At the r2SCAN level, Li5TaO5 (C2/m) shows an entropy of lattice vibrations at 50 K of 7 J/(mol K), an entropy of lattice vibrations at 100 K of 31 J/(mol K), an entropy of lattice vibrations at 200 K of 103 J/(mol K), an entropy of lattice vibrations at 298 K of 175 J/(mol K), an entropy of lattice vibrations at 600 K of 337 J/(mol K) and an entropy of lattice vibrations at 1000 K of 470 J/(mol K). According to a learned potential, quasi-harmonic to first order, at constant pressure, on a structure that the potential relaxed and DFT didn't, grossite calcium dialuminate (CaAl4O7) has a constant-pressure heat capacity at 300 K from a machine-learning potential of 198 J/(mol K). In experiments on CaAl4O7 (C2/c), the heat capacity is 194 J/(mol K) (powder, 298 K, adiabatic calorimetry). At the r2SCAN level, Pd₃Au₂Bi (P3̄m1) shows an E_above_hull of 20 meV/atom, a cohesive energy (E_coh) of 3.74 eV per atom, a density of states at the Fermi energy of 0.40 per eV per atom, a γ_bare of 5.70 mJ/(mol K²), a calculated density of 14.58 g/cm^3 and a formation enthalpy with spin-orbit coupling of -0.127 eV per atom. According to r2SCAN, WRu2 (C2/m) has an E_above_hull of 62 meV/atom, a cohesive energy (E_coh) of 6.84 eV per atom, a density of states at the Fermi energy of 0.69 per eV per atom, a γ_bare of 4.89 mJ/(mol K²), a calculated density of 14.9 g/cm^3 and a formation enthalpy with spin-orbit coupling of 0.021 eV per atom. According to r2SCAN, Nb₆VRh (I4/mmm) has an E_above_hull of 47 meV/atom, a cohesive energy (E_coh) of 6.22 eV per atom, a density of states at the Fermi energy of 0.73 per eV per atom, a γ_bare of 13.68 mJ/(mol K²) and a calculated density of 8.75 g/cm^3. According to PBEsol+DMFT, dicobalt boride (Co₂B) (I4/mcm) (ε = +1% along [110], all other strain components zero) has a γ of 32.46 mJ/(mol K²). Measurements on unstrained Co2B (I4/mcm) find a Sommerfeld coefficient of 13.401 mJ/(mol K²). At the PET-OMAD-S (machine-learned potential) level, pyrite-type palladium diarsenide (PdAs2) shows a mean coefficient of linear thermal expansion at T = 300 K of 9.714 10⁻⁶/K, a Gruneisen gamma at 300 K of 1.609, a Cp (300 K) of 70.89 J/(mol K) and a S_298.15 of 92.73 J/(mol K). According to PET-OMAD-S (machine-learned potential), scandium vanadate (ScVO₄) (Cmcm) has a lowest zone-center optical phonon frequency (negative if imaginary) of 128.9 cm^-1, a mean coefficient of linear thermal expansion at T = 300 K of 5.966 10⁻⁶/K, a Gruneisen gamma at 300 K of 0.598, a Cp (300 K) of 110.70 J/(mol K) and a S_298.15 of 108.54 J/(mol K). As measured, ScVO4 (zircon, I41/amd) has a linear thermal expansion coefficient of 4.05 10⁻⁶/K (along a, 293 to 1473 K, high-temperature XRD). According to r2SCAN+rVV10, Sr₃Y₄Te₈ (C2/m) has an E_above_hull of 61 meV/atom, a cohesive energy (E_coh) of 4.64 eV per atom, a density of states at the Fermi energy of 0.30 per eV per atom, a γ_bare of 10.5 mJ/(mol K²), a calculated density of 5.35 g/cm^3 and a formation enthalpy with spin-orbit coupling of -1.748 eV per atom. According to r2SCAN, Zr₃Fe₂Si₃ (Cmcm) has an E_above_hull of 27 meV/atom, a cohesive energy (E_coh) of 5.80 eV per atom, a density of states at the Fermi energy of 0.41 per eV per atom, a γ_bare of 7.76 mJ/(mol K²) and a calculated density of 6.10 g/cm^3. At the r2SCAN level, PtAl with Zn on 5 of 12 Al sites shows a ΔV/V on formation from the elements of -4.83 %, a ΔH_f of -0.8652 eV/atom and an energy above the convex hull of competing phases of 0.0460 eV/atom. At the r2SCAN+rVV10 level, Ba₆P₂Br₃Cl (C2/m) shows an E_above_hull of 18 meV/atom, a cohesive energy (E_coh) of 4.11 eV per atom, a density of states at the Fermi energy of 0.36 per eV per atom, a γ_bare of 10.1 mJ/(mol K²) and a calculated density of 4.58 g/cm^3.